Computed values

We ran r²SCAN on intermetallic ScPd3 in #194 and found that its orbital-resolved DOS at E_F for Sc 3d (eV⁻¹ per Sc atom) is 0.35 and its orbital-resolved DOS at E_F for Pd 4d (eV⁻¹ per Pd atom) is 0.11.
When intermetallic Ni3Cu in #139 is calculated with r²SCAN, the orbital-resolved DOS at E_F for Ni 3d (eV⁻¹ per Ni atom) is 0.91 and the orbital-resolved DOS at E_F for Cu 3d (eV⁻¹ per Cu atom) is 0.24.
When intermetallic Sr2Rh4InSn3 in #115 is calculated with r²SCAN, the orbital-resolved DOS at E_F for Sr 4d (eV⁻¹ per Sr atom) is 0.37, the orbital-resolved DOS at E_F for Rh 4d (eV⁻¹ per Rh atom) is 0.47, the orbital-resolved DOS at E_F for In 5s (eV⁻¹ per In atom) is 0.068, the orbital-resolved DOS at E_F for In 5p (eV⁻¹ per In atom) is 0.47, the orbital-resolved DOS at E_F for Sn 5s (eV⁻¹ per Sn atom) is 0.050 and the orbital-resolved DOS at E_F for Sn 5p (eV⁻¹ per Sn atom) is 0.42.
We ran r²SCAN on CeIrGe (cerium iridium germanide) in #62 and found that its orbital-resolved DOS at E_F for Ce 5d (eV⁻¹ per Ce atom) is 0.47, its orbital-resolved DOS at E_F for Ce 4f (eV⁻¹ per Ce atom) is 2.32, its orbital-resolved DOS at E_F for Ir 5d (eV⁻¹ per Ir atom) is 0.43, its orbital-resolved DOS at E_F for Ge 4s (eV⁻¹ per Ge atom) is 0.026 and its orbital-resolved DOS at E_F for Ge 4p (eV⁻¹ per Ge atom) is 0.47.